{"formula": "AgGaS2", "sg": "Pna21", "case": "N on S's site, site 4a at 0.06 0.61 0.65", "xc": "r²SCAN with HSE06 band edges", "unpaired-electron count n_unp at a net charge of 0": 1, "unpaired-electron count n_unp at a net charge of -1": 0.00}
{"formula": "Mg2GaSbN4", "sg": "No. 31", "case": "Fe replacing Mg", "xc": "r²SCAN with HSE06 band edges", "unpaired-electron count n_unp at a net charge of +2": 4, "unpaired-electron count n_unp at a net charge of +1": 5, "unpaired-electron count n_unp at a net charge of 0": 4}
{"formula": "Nb3Sb2Te5", "sg": "No. 217", "case": "F replacing Te, 12d: 0.25, 0.5, 0", "xc": "r²SCAN with HSE06 band edges", "remark": "further charges may be stable", "unpaired-electron count n_unp at a net charge of +1": 0.00, "unpaired-electron count n_unp at a net charge of 0": 1, "unpaired-electron count n_unp at a net charge of -1": 0.00}
{"formula": "Ba3Bi2(PO4)4", "sg": "No. 15", "case": "F replacing O, Wyckoff site 8f, x = 0.07, y = 0.09, z = 0.05", "xc": "r²SCAN with HSE06 band edges", "unpaired-electron count n_unp at a net charge of +1": 0.00, "unpaired-electron count n_unp at a net charge of 0": 1, "unpaired-electron count n_unp at a net charge of -1": 0.00}
{"formula": "Ca2Al2Hf2O9", "sg": "No. 60", "case": "O vacancy defect, 8d: 0.01, 0.23, 0.93", "xc": "r²SCAN with HSE06 band edges", "remark": "further charges may be stable", "unpaired-electron count n_unp at a net charge of +2": 0.00, "unpaired-electron count n_unp at a net charge of 0": 0.00, "unpaired-electron count n_unp at a net charge of -1": 1, "unpaired-electron count n_unp at a net charge of -2": 0.00}
{"formula": "Ag6SiO4(SeO4)", "sg": "No. 141", "case": "native O interstitial", "xc": "r²SCAN with HSE06 band edges", "unpaired-electron count n_unp at a net charge of -1": 1}
{"formula": "Ba2Ti4O9F2", "sg": "No. 12", "case": "La replacing Ba", "xc": "r²SCAN with HSE06 band edges", "remark": "further charges may be stable", "unpaired-electron count n_unp at a net charge of +1": 0.00, "unpaired-electron count n_unp at a net charge of 0": 1}
{"formula": "In3AlN4", "sg": "No. 8", "case": "C replacing N, site 2a: 0.2 0 0.22", "xc": "r²SCAN with HSE06 band edges", "remark": "further charges may be stable", "unpaired-electron count n_unp at a net charge of +3": 0.00, "unpaired-electron count n_unp at a net charge of +2": 1}
{"formula": "Ca2BiF", "sg": "No. 14", "case": "F antisite on the Bi site", "xc": "r²SCAN+rVV10 with HSE06 band edges", "remark": "further charges may be stable", "unpaired-electron count n_unp at a net charge of +2": 0.00, "unpaired-electron count n_unp at a net charge of +1": 1, "unpaired-electron count n_unp at a net charge of 0": 0.00}
{"formula": "MgCdTe2", "sg": "Pmc21", "case": "interstitial Cd", "xc": "r²SCAN+rVV10 with HSE06 band edges", "remark": "further charges may be stable", "unpaired-electron count n_unp at a net charge of +2": 0.00, "unpaired-electron count n_unp at a net charge of +1": 1, "unpaired-electron count n_unp at a net charge of 0": 0.00}
{"formula": "RbNa2BO3", "sg": "No. 59", "case": "native B interstitial", "xc": "r²SCAN with HSE06 band edges", "remark": "further charges may be stable", "unpaired-electron count n_unp at a net charge of +3": 0.00, "unpaired-electron count n_unp at a net charge of 0": 1, "unpaired-electron count n_unp at a net charge of -1": 0.00}
{"formula": "PrErH2Cl4", "sg": "No. 187", "case": "Cl vacancy defect, Wyckoff site 2h, x = 1/3, y = 2/3, z = 0.37", "xc": "r²SCAN+rVV10 with HSE06 band edges", "remark": "further charges may be stable", "unpaired-electron count n_unp at a net charge of +1": 0.00, "unpaired-electron count n_unp at a net charge of 0": 1, "unpaired-electron count n_unp at a net charge of -1": 0.00}